Simulation summary

BaCoSi$_2$O$_6$ (C2/c) was studied in r²SCAN+U, where its density equals 4.67 g/cm^3 and its energy relative to competing phases equals 37 meV atom⁻¹.
Within r²SCAN+U, AgCrF$_5$ (C2/c) is found to have a calculated electronic band gap of 0.73 eV.